Calculated properties

According to DFT-PBEsol, Ti4Mo4C3N5 in P3m1 has a mean density of states in a window of roughly ±0.4 eV centred on EF of 0.498 states/eV per atom.
According to DFT-r2SCAN, neutral H at an interstitial site (Hᵢ) in tetragonal FeCo₂PtN in P4/mmm, No. 123 (30-atom host supercell) has a mean density of states in a window of roughly ±0.4 eV centred on EF of 0.550 states/eV per atom, a spin polarization around the Fermi energy of -66.49 %, a net magnetic moment of the simulation cell (spin only) of 38.78 μ_B and a largest on-site spin moment of 2.910 μ_B.
According to GFN1-xTB (tight binding), Mg substituting for Zr in ZrS in P4/nmm (1 in 16) has a mean density of states in a window of roughly ±0.4 eV centred on EF of 3.108 states/eV per atom.
At the DFT (LDA) level, cubic ZrTiF₆ in Fm-3m, No. 225 (remark: not the ground state) shows a mean density of states in a window of roughly ±0.4 eV centred on EF of 0.482 states/eV per atom, a spin polarization around the Fermi energy of 74.18 % and a largest on-site spin moment of 1.251 μ_B.
According to OFR2, bcc Mo has a mean density of states in a window of roughly ±0.4 eV centred on EF of 0.654 states/eV per atom.
According to BEEF-vdW, As substituting for Si in Zr3SiC in Cmcm (16.7% As) has a mean density of states in a window of roughly ±0.4 eV centred on EF of 0.607 states/eV per atom.
According to DFT-PBEsol, orthorhombic Nb₆MoW in Cmmm, No. 65 has a mean density of states in a window of roughly ±0.4 eV centred on EF of 1.086 states/eV per atom and an alloy formation enthalpy from the P4/mmm parent compounds Nb₃Mo and Nb₃W of -0.075 meV atom⁻¹.
According to HISS, C14 TiCr2 in P63/mmc has a mean density of states in a window of roughly ±0.4 eV centred on EF of 0.409 states/eV per atom.
According to DFT-PBEsol, Pd substituting for Ni in CuAl2-type Ta2Ni in I4/mcm (1 in 8) has a mean density of states in a window of roughly ±0.4 eV centred on EF of 0.903 states/eV per atom.
According to DFT-HSE06, Sn replacing Al (SnAl) (next to 6 Al, 2 Cu and 4 Mo) in orthorhombic Mo₄NiCuAl₁₀ in Pmmm, No. 47 (1/20 substitution) has a mean density of states in a window of roughly ±0.4 eV centred on EF of 0.167 states/eV per atom.
According to DFT-PBEsol, MgScGa in Pnma has a mean density of states in a window of roughly ±0.4 eV centred on EF of 0.588 states/eV per atom.
According to DFT-PBEsol, cubic WAl₁₂ in Im-3, No. 204 has a mean density of states in a window of roughly ±0.4 eV centred on EF of 0.343 states/eV per atom.
According to r2SCAN+D3(BJ), monoclinic Zr₂TiPtSe₈ in P2/m, No. 10 (at 4 gigapascals) has a mean density of states in a window of roughly ±0.4 eV centred on EF of 0.187 states/eV per atom.
At the DFT-HSE06 level, tetragonal Ca₄Ga₂N in I4₁/amd, No. 141 shows a mean density of states in a window of roughly ±0.4 eV centred on EF of 0.278 states/eV per atom.
At the DFT-r2SCAN level, orthorhombic RuRh₅Al₆ in Immm, No. 71 shows a mean density of states in a window of roughly ±0.4 eV centred on EF of 0.170 states/eV per atom.
According to DFT-PBEsol, ZnCu2Al2Te6 in P1 has a mean density of states in a window of roughly ±0.4 eV centred on EF of 0.429 states/eV per atom and an alloy formation enthalpy from the R3 parent compounds Zn₃Al₂Te₆ and Cu₃Al₂Te₆ of 10.8 meV atom⁻¹.
At the HSE03 level, rhombohedral SrCa₃MgIn₃ in R3m, No. 160 (R3m chemical order, 25% hetero-pairs) shows a mean density of states in a window of roughly ±0.4 eV centred on EF of 0.456 states/eV per atom.
At the AM05 level, orthorhombic BaPtGaSn₂ in Fmm2, No. 42 shows a mean density of states in a window of roughly ±0.4 eV centred on EF of 0.358 states/eV per atom.
At the DFT (LDA) level, Tl replacing Ga (TlGa) in rhombohedral La₄Ga₂Al in R-3m, No. 166 (1/8 substitution) shows a mean density of states in a window of roughly ±0.4 eV centred on EF of 1.000 states/eV per atom.
According to SCAN, tetragonal Pt₄Ag₂InGa in P4/mmm, No. 123 (m/n superlattice, m = 1, n = 1) has a mean density of states in a window of roughly ±0.4 eV centred on EF of 0.257 states/eV per atom.
According to AM05, monoclinic Ni₃Ag₆InSb in Cm, No. 8 has a mean density of states in a window of roughly ±0.4 eV centred on EF of 0.517 states/eV per atom.
At the SCAN+rVV10 level, rhombohedral Sr₂Au₆Ga₃ in R-3c, No. 167 shows a mean density of states in a window of roughly ±0.4 eV centred on EF of 0.315 states/eV per atom.
According to v2-sregTM, monoclinic Ru₂Ni₆Si₃Ge in Pm, No. 6 (biaxially strained by +1% in the (100) plane) has a mean density of states in a window of roughly ±0.4 eV centred on EF of 0.623 states/eV per atom.
According to DFT-PBEsol, a neutral Ga-on-B antisite defect (GaB) in tetragonal LaRu₂Ga₂B in P4/mmm, No. 123 (24-atom host supercell) has a mean density of states in a window of roughly ±0.4 eV centred on EF of 0.340 states/eV per atom.